First-principles data

CoGe2 (space group Cmce) by DFT-r2SCAN → isobaric heat capacity at room temperature 72.3 J/(mol K), specific heat (300 K) 0.354 J/g·K, electronic heat capacity 0.9 J/(mol K)
hexagonal nickel nitride (Ni3N) by DFT-r2SCAN → isobaric heat capacity at room temperature 86.4 J/(mol K), specific heat (300 K) 0.455 J/g·K, electronic heat capacity 1.6 J/(mol K)
hafnium telluride (Hf5Te4) (space group I4/m, tetragonal) by DFT-r2SCAN → isobaric heat capacity at room temperature 225.0 J/(mol K), specific heat (300 K) 0.160 J/g·K, electronic heat capacity 3.6 J/(mol K)
diyttrium carbide electride (Y2C) by r²SCAN+rVV10 → isobaric heat capacity at room temperature 67.5 J/(mol K), specific heat (300 K) 0.356 J/g·K, electronic heat capacity 0.9 J/(mol K)
titanium silicide (Ti5Si4) (space group Pnma, orthorhombic) by DFT-r2SCAN → isobaric heat capacity at room temperature 198.0 J/(mol K), specific heat (300 K) 0.562 J/g·K, electronic heat capacity 3.6 J/(mol K)
zirconium oxide (Zr3O) (space group R-3c, rhombohedral) by DFT-r2SCAN → isobaric heat capacity at room temperature 90.8 J/(mol K), specific heat (300 K) 0.313 J/g·K, electronic heat capacity 1.2 J/(mol K)
Si3C (space group P-4m2) by DFT-r2SCAN → isobaric heat capacity at room temperature 71.6 J/(mol K), specific heat (300 K) 0.743 J/g·K, electronic heat capacity 0.4 J/(mol K)
hafnium silicide (Hf5Si3) (space group P6_3/mcm, hexagonal) by DFT-r2SCAN → isobaric heat capacity at room temperature 187.2 J/(mol K), specific heat (300 K) 0.192 J/g·K, electronic heat capacity 2.4 J/(mol K)
intermetallic ZrNi2Al5 (space group I4/mmm, tetragonal) by DFT-r2SCAN → isobaric heat capacity at room temperature 180.8 J/(mol K), specific heat (300 K) 0.527 J/g·K, electronic heat capacity 1.6 J/(mol K)
MoP (space group P-6m2) by DFT-r2SCAN → isobaric heat capacity at room temperature 43.0 J/(mol K), specific heat (300 K) 0.339 J/g·K, electronic heat capacity 0.6 J/(mol K)
scandium monogermanide (ScGe) (space group Cmcm, orthorhombic) by DFT-r2SCAN → isobaric heat capacity at room temperature 48.0 J/(mol K), specific heat (300 K) 0.408 J/g·K, electronic heat capacity 0.6 J/(mol K)
CN7Ti8 (space group Fm-3m, cubic) by DFT-r2SCAN → isobaric heat capacity at room temperature 304 J/(mol K), specific heat (300 K) 0.616 J/g·K, electronic heat capacity 5 J/(mol K)